DFT results

| Crystal | Space group | Functional | Result |
|---|---|---|---|
| ordered inverse spinel magnesium orthotitanate | - | r2SCAN | conventional cell volume (28 atoms) 299.0 Å³ |
| Ga2BN2P | No. 44 | PET-MAD-S 1.6 (machine-learned potential) | conventional cell volume (Z = 2) 138.7 Å³ |
| CoPd3Ge4 | No. 6 | r2SCAN | conventional cell volume 122.8 Å³; number of atoms in the cell 8 |
| Pb2SnTiO6 | No. 25 | SevenNet-l3i5+D3(BJ) (machine-learned potential) | conventional cell volume (10 atoms) 133.7 Å³ |
| Hf4BN3 | Pm-3m | r2SCAN | conventional cell volume (8 atoms) 96.10 Å³ |
| Y2Pt3ZnGe4 | No. 115 | r2SCAN | conventional cell volume (10 atoms) 183.3 Å³ |
| Tl2VF4 | I4/mmm | r²SCAN+U | conventional cell volume (Z = 2) 239.8 Å³; volume per atom 17.13 Å³ |
| ScBiO3 | No. 194 | PBE | conventional cell volume (10 atoms) 156.0 Å³ |
| ZnHgSSe | No. 160 | PBEsol | conventional cell volume (hexagonal axes) 286.6 Å³; number of formula units Z 3 |
| Ti6Sn7O26 | P21/c | r2SCAN | conventional cell volume 875.9 Å³; number of atoms in the cell 78; volume per atom 11.23 Å³ |
| HfGe6C7 | No. 44 | PET-OMAD-S (machine-learned potential) | conventional cell volume (Z = 2) 348.8 Å³; volume per atom 12.46 Å³ |
| In2AlN3 | No. 6 | HSE06 | conventional cell volume (Z = 2) 163.2 Å³; volume per atom 13.60 Å³ |
| BaSnO2 | No. 59 | PBEsol | conventional cell volume 189.2 Å³; number of atoms in the cell 8 |
| Ru2RhAl3 | Cmmm | PBEsol | conventional cell volume (Z = 2) 157.7 Å³ |
| Hg2MgZnSe4 | Ama2 | HSE06 | conventional cell volume 863.5 Å³; number of formula units Z 4; volume per atom 26.98 Å³ |
| Co3Cu2Ni | No. 12 | EAM (force field) | conventional cell volume (12 atoms) 135.6 Å³ |
| Li2Sn2Se3 | No. 12 | LDA | conventional cell volume 313.3 Å³; number of formula units Z 2 |
| K2MoH7 | No. 15 | r2SCAN | conventional cell volume (Z = 4) 439.6 Å³ |
| CoNiCu | No. 107 | EAM (force field) | conventional cell volume (6 atoms) 67.61 Å³ |
| K2CaZrS4 | No. 10 | r²SCAN+D3(BJ)-ATM | conventional cell volume 195.3 Å³; number of formula units Z 1 |
| nordgauite (MnAl2(PO4)2F2·5H2O) | - | r²SCAN+U | conventional cell volume 564.0 Å³; number of formula units Z 2 |
| LiMg4RhF12 | I41md | r2SCAN | conventional cell volume 789.8 Å³; number of atoms in the cell 72 |
| Ti4AlN2 | No. 63 | r2SCAN | conventional cell volume 350.3 Å³; number of atoms in the cell 28 |
| Sn2WMoSe8 | Imm2 | rev-vdW-DF2 | conventional cell volume 552.6 Å³; number of atoms in the cell 24 |